When CuAuV2 (space group P4/mmm) is calculated with MACE-MPA-0 (machine-learned potential), the softest optical mode frequency at q = 0 (negative if unstable) is 81.32 cm^-1.
When CrV3Zr4Ge4 (space group C2/m) is calculated with DFT-PBEsol, the softest optical mode frequency at q = 0 (negative if unstable) is -26.84 cm^-1.
We ran DFT-r2SCAN on PtCoBr6 (space group R-3) and found that its softest optical mode frequency at q = 0 (negative if unstable) is 62.11 cm^-1.
We ran PET-OMat-S (machine-learned potential) on Bi2Cr3 (space group R-3m) and found that its softest optical mode frequency at q = 0 (negative if unstable) is 68.47 cm^-1.
When Al2ZnAgY (space group I4mm) is calculated with DFT-HSE06, the softest optical mode frequency at q = 0 (negative if unstable) is 96.68 cm^-1.
We ran PET-OMAD-S (machine-learned potential) on K2GeI4 (space group I4/mmm) and found that its softest optical mode frequency at q = 0 (negative if unstable) is -30.63 cm^-1.
We ran PET-MAD-S 1.6 (machine-learned potential) on Nb2Zr3MoN6 (space group P-6m2) and found that its softest optical mode frequency at q = 0 (negative if unstable) is 82.71 cm^-1.
When AlCu2Co2Ti3 (space group Pmm2) is calculated with EAM (force field), the softest optical mode frequency at q = 0 (negative if unstable) is -39.87 cm^-1.
When wurtzite-kesterite ZnAg2SiS4 is calculated with MACE-MPA-0 (machine-learned potential), the softest optical mode frequency at q = 0 (negative if unstable) is 28.67 cm^-1.
We ran DFT-PBEsol on Pd2In3 (space group P-3m1) (+2.4% uniaxial strain along [0001], other dimensions held) and found that its softest optical mode frequency at q = 0 (negative if unstable) is 89.23 cm^-1.
When GaCuPdTi (space group F-43m) is calculated with MACE-MPA-0 (machine-learned potential), the softest optical mode frequency at q = 0 (negative if unstable) is 102.4 cm^-1.
We ran DFT-PBEsol on Ga4Cu2Fe (space group I4/mmm) (-2% biaxial strain in the (100) plane) and found that its softest optical mode frequency at q = 0 (negative if unstable) is 61.58 cm^-1.
We ran DFT-PBEsol on GaPd2Y (space group P6_3/mmc) (at 9 GPa) and found that its softest optical mode frequency at q = 0 (negative if unstable) is 76.77 cm^-1.
When MoSi2-type AlCr2 (-0.8% biaxial strain in the (110) plane) is calculated with DFT-PBEsol, the softest optical mode frequency at q = 0 (negative if unstable) is 224.1 cm^-1.
We ran PET-OMat-S (machine-learned potential) on NiCoZrHf (space group Amm2) (-2% biaxial strain in the (001) plane) and found that its softest optical mode frequency at q = 0 (negative if unstable) is 106.8 cm^-1.
When NbRh (space group P4/mmm) is calculated with HISS, the softest optical mode frequency at q = 0 (negative if unstable) is 163.3 cm^-1.
We ran PET-OMAD-S (machine-learned potential) on CdNaKS2 (space group I-4m2) and found that its softest optical mode frequency at q = 0 (negative if unstable) is 36.21 cm^-1.
When In2Na2SiGe3O12 (space group P1) is calculated with DFT-PBEsol, the softest optical mode frequency at q = 0 (negative if unstable) is 82.74 cm^-1, the mean electronic dielectric constant ε∞ is 3.463 and the long-wavelength index of refraction (isotropic average) is 1.861.
We ran DFT-r2SCAN on Cs2Na2HgSb2 (space group R-3m) and found that its softest optical mode frequency at q = 0 (negative if unstable) is 19.97 cm^-1.
When Al2GaScN4 (space group Pmm2) (-1% biaxial strain in the (001) plane) is calculated with DFT-r2SCAN, the softest optical mode frequency at q = 0 (negative if unstable) is 150.6 cm^-1, the mean electronic dielectric constant ε∞ is 5.163 and the long-wavelength index of refraction (isotropic average) is 2.272.
When ordered PtS1.5Te0.5 (space group P3m1) (+3% biaxial strain in the (0001) plane, other dimensions held) is calculated with rVV10, the softest optical mode frequency at q = 0 (negative if unstable) is 28.95 cm^-1.
We ran DFT-r2SCAN on AgY2Cd (space group P4/mmm) (on the lattice of MgY2Ag) and found that its softest optical mode frequency at q = 0 (negative if unstable) is 72.62 cm^-1.
We ran r2SCAN+D3(BJ) on Sb2S (space group P4/nmm) and found that its softest optical mode frequency at q = 0 (negative if unstable) is -33.80 cm^-1.
We ran HSE06+D3(BJ) on NiSe2 (space group P-3m1) and found that its softest optical mode frequency at q = 0 (negative if unstable) is 145.8 cm^-1.
We ran DFT-r2SCAN on CoPd7 (space group Fm-3m) and found that its softest optical mode frequency at q = 0 (negative if unstable) is 79.12 cm^-1.
When GaAl3N2Bi2 (space group Cmm2) is calculated with DFT-HSE06, the softest optical mode frequency at q = 0 (negative if unstable) is -80.83 cm^-1.
When ScK3Cl6 (space group R-3) is calculated with MACE-MPA-0 (machine-learned potential), the softest optical mode frequency at q = 0 (negative if unstable) is 45.43 cm^-1.
When W5Nb3 (space group Im-3m) (on the lattice of V3W5) is calculated with DFT-HSE06, the softest optical mode frequency at q = 0 (negative if unstable) is 171.0 cm^-1.
We ran DFT-r2SCAN on Ga3Al3As2Sb4 (space group P3m1) and found that its softest optical mode frequency at q = 0 (negative if unstable) is 33.03 cm^-1.
We ran DFT-HSE06 on Al4NP2Sb (space group P-4m2) (+1.6% biaxial strain in the (110) plane) and found that its softest optical mode frequency at q = 0 (negative if unstable) is 71.67 cm^-1.
When Sn2Pd3Ca2 (space group R3m) is calculated with DFT-PBEsol, the softest optical mode frequency at q = 0 (negative if unstable) is 63.21 cm^-1, the phonon-induced electrical resistivity parallel to the basal plane at 300 K is 31.04 μΩ·cm, the phonon-limited resistivity along the c axis at 300 K is 38.91 μΩ·cm, the electron-phonon coupling strength λ is 0.639 and the 300 K electron mean free path is 5.106 nm.
We ran HISS on CuPd2Ta (space group I4/mmm) and found that its softest optical mode frequency at q = 0 (negative if unstable) is 142.2 cm^-1.